Calculated properties

| Compound | Symmetry | System | Functional | Remark | Result |
|---|---|---|---|---|---|
| Y2AgSi3 | Fmmm | - | r2SCAN | - | absorption of a small sphere in water (400 to 700 nm) 14 μm²/μm³; absorption of a small sphere in water (700 to 1350 nm) 5.0 μm²/μm³ |
| tetragonal Rh₂FeGe (rhodium iron germanide) | I4/mmm | - | r2SCAN | - | nearest neighbours (Rh–Fe) 2.62 Å; nearest neighbours (Rh–Ge) 2.62 Å |
| CaHgC4N4S4 | I-4 | - | r2SCAN | - | lowest optical phonon at the zone centre (negative if imaginary) -62.97 cm⁻¹; mean electronic relative permittivity 3.445; long-wavelength refractive index (mean over directions) 1.856; birefringence (extraordinary less ordinary index) -0.221 |
| rhombohedral Pb₃CdSnTe₅ (lead cadmium tin telluride) | R3m | - | optB86b-vdW | doubtful: it includes the strain energy of another functional's geometry | energy of formation -0.35 eV per atom |
| sinoite (Si₂N₂O) | - | Al–F defect pair (AlSi–FO) | HSE06 | - | net spin moment (charge 0) 0 μB; net spin moment (charge -2) 0 μB |
| Cs2Li2ZnF6 | R-3m | - | r2SCAN | - | quadrupole coupling size (Li) 0.442 MHz; highest NQR line (Li) 0.221 MHz; field gradient Vzz (Zn) 0.012 ×10²¹ V/m²; quadrupole coupling size (Zn) 0.035 MHz; highest NQR line (Zn) 0.010 MHz |
| cubic ordered Ta₀.₅Nb₀.₅Cr₂ | F4̄3m | - | r2SCAN | - | field gradient Vzz (Ta) 0.00 ×10²¹ V/m²; field gradient Vzz (Nb) 0.00 ×10²¹ V/m²; field gradient Vzz (Cr) -1.71 ×10²¹ V/m²; field gradient's asymmetry (Cr) 0.00; quadrupole coupling size (Cr) 6.19 MHz; highest NQR line (Cr) 3.09 MHz |
| tetragonal AgBiS₂ (silver bismuth sulfide) | I4₁/amd | - | r2SCAN | - | hole mass (in the ab plane) 0.32 m_e; hole mass (along c) 3.6 m_e |
| rhombohedral SiTe | R3m | - | HSE06 with spin-orbit coupling where it matters, over all directions | - | mean electron mass 0.16 electron masses |
| hexagonal intermetallic ScCuZn | P6̄m2 | - | r2SCAN | - | reflectance (450 nm) 48 %; reflectance (550 nm) 51 %; reflectance (633 nm) 69 %; reflectance (650 nm) 71 % |
| monoclinic Ni₃Ag₄Sb₂O₁₀ | C2/m | - | r2SCAN+U | - | elastic constant (C11) 206 GPa; elastic constant (C12) 71.6 GPa; elastic constant (C13) 65.0 GPa; elastic constant (C22) 214 GPa; elastic constant (C23) 63.9 GPa; elastic constant (C33) 302 GPa |
| FrGdTe4 | P4/nbm | - | r2SCAN+rVV10 | - | Neel temperature 2.8 K; mean field temperature 7.3 K; Curie Weiss temperature -16 K; magnon bandwidth 0.85 meV; fastest magnon speed 0.62 km/s |
| orthorhombic ZrGe₂ (zirconium germanide) | Cmcm | - | r2SCAN | - | reflectance (450 nm) 54 %; reflectance (550 nm) 55 %; reflectance (633 nm) 57 %; reflectance (650 nm) 57 % |
| trigonal Cu₂SrGeS₄ | P3₂21 | antisite Ge on the Cu sublattice (GeCu), Δμ at the growth limit of lowest defect ΔHf | r2SCAN with HSE06 band edges | - | formation energy with Fermi level in mid gap 1.52 eV |
| tetragonal Hf₂ON₂ | I4/mmm | pair of N_O and O_N antisite defects, charge: 0 | r2SCAN | - | energy to exchange two nearby atoms 1.36 eV |
| KAgHfTe2Se | P21/m | Tb on Ag's site, in the growth that favours it most | r2SCAN+rVV10 with HSE06 band edges | further charges may be stable | formation energy with Fermi level at valence band top (charge +2) 1.77 eV; formation energy with Fermi level at valence band top (charge +1) 2.05 eV |